Q: What does r²SCAN+U give for In2TiO3 (Pnma)?
A: The K is 34.3 GPa.

Q: What does r2SCAN give for tetragonal SrNiIrSi2 (I-4m2)?
A: The K is 79.8 GPa.

Task: estimate the r²SCAN+rVV10 result for orthorhombic Sr3InAs3 (Pnma).
Answer: K 41.6 GPa

Q: What does r2SCAN give for monoclinic Ca2SnO2S2 (C2/m)?
A: The K is 64.6 GPa.